crystal, space group, method, remark, result
BaCu2O2F2, I41, r2SCAN meta-GGA, -, volume of the unit cell 397.3 Å³; number of formula units Z 4
Ti4VC2N3, "R3m, rhombohedral", DFT (PBEsol), -, volume of the unit cell (hexagonal axes) 280.0 Å³; number of atoms in the cell 30
PtIrSi2, Pmn21, DFT (PBEsol), -, volume of the unit cell 115.7 Å³; number of atoms in the cell 8
lutetium zinc sulfide Lu2ZnS4, "P3m1, trigonal", r²SCAN+rVV10, -, volume of the unit cell (Z = 10) 1555 Å³; volume per atom 22.22 Å³
Sn2Ta3SbO12, P1, r2SCAN meta-GGA, -, volume of the unit cell (Z = 1) 232.9 Å³; volume per atom 12.94 Å³
orthorhombic MgGeN2, "Pna2_1, orthorhombic", DFT-LDA, -, volume of the unit cell 183.7 Å³; number of formula units Z 4; volume per atom 11.48 Å³
Sb4OSe4Te, "Cm, monoclinic", PBE+D3(BJ), -, volume of the unit cell 527.7 Å³; number of atoms in the cell 20
In6Te3Se2S, "P1, triclinic", HSE06+D3(BJ), doubtful: it relaxed to a cell whose proportions differ from the given one's by over 8%, volume of the unit cell (12 atoms) 326.4 Å³
anti-CdCl2-type Cs2O, -, r2SCAN meta-GGA, -, volume of the unit cell (hexagonal axes) 309.0 Å³; number of atoms in the cell 9
C9H11NS3, P1, r²SCAN+rVV10, -, volume of the unit cell 262.4 Å³; number of atoms in the cell 24; volume per atom 10.93 Å³
intermetallic AgCuZn2, "Pmmn, orthorhombic", r2SCAN meta-GGA, -, volume of the unit cell (Z = 2) 112.5 Å³
cesium gold carbide CsAuC2, "C2/m, monoclinic", GAM, -, volume of the unit cell 247.7 Å³; number of atoms in the cell 8
intermetallic ZrZn3, "Pm-3m, cubic", DFT (PBEsol), -, volume of the unit cell 64.18 Å³; number of atoms in the cell 4
thallium cobalt chloride TlCoCl3, "P6_3/mmc, hexagonal", r²SCAN+U, -, volume of the unit cell (Z = 2) 247.5 Å³
intermetallic Ti4CoAg, "P4/mmm, tetragonal", mBEEF, -, volume of the unit cell 93.82 Å³; number of atoms in the cell 6; volume per atom 15.64 Å³
Nb3Se5Cl7, "P2_1/m, monoclinic", HSE06+D3, -, volume of the unit cell (Z = 2) 707.7 Å³; volume per atom 23.59 Å³